Simulation summary

tetragonal InGa<sub>2</sub>Sb<sub>3</sub> (space group I-4m2) by DFT-PBEsol → cell volume V (12 atoms) 366.5 Å³
MgTi3Fe4 (space group R-3m) by EAM (force field) → cell volume V (hexagonal axes, Z = 3) 354.4 Å³, volume per atom 14.77 Å³